Computed values

Crystal; Symmetry; System; Method; Remark; Formation energy [eV per atom]
hexagonal ScAg3Zn2; P6_3/mmc; -; r²SCAN; -; -0.15
monoclinic Mg8PdBi2; C2/m; -; r²SCAN; -; -0.20
Cs3Rb2H5; C2/m; -; r²SCAN+rVV10; -; -0.23
monoclinic Sc3Hf2Co2; C2/m; -; r²SCAN; -; -0.13
Ti2SnC MAX phase; P63/mmc; -; r²SCAN; -; -0.80
tetragonal TcZn3In8Sn4Sb16; P-4m2; -; r²SCAN+rVV10; -; -0.06
monoclinic Ba2Hf3S8; C2/m; -; r²SCAN+rVV10; -; -2.03
tetragonal TaTiIr2Rh2Zn2; P-4m2; (2,2) superlattice; AM05; doubtful: it includes the strain energy of another functional's geometry; -0.63
tetragonal BaAu2F8; I422; -; r²SCAN; -; -2.08
trigonal CsTmCdBr6; P312; -; r²SCAN+rVV10; -; -1.75
monoclinic Sr3Ca7Ga4; C2/m; -; r²SCAN; -; -0.29
orthorhombic CoNiCuGe2; Pmma; -; r²SCAN; -; -0.12
tetragonal LiNdOSe; P4/nmm; -; r²SCAN; -; -2.61
(H3O)SbBr6·2H2O; P21/c; -; r²SCAN+rVV10; -; -0.81
orthorhombic TiSi3C4; Amm2; -; r²SCAN; -; -0.25
tetragonal Rh3InAl2; P4/mmm; -; r²SCAN; -; -0.94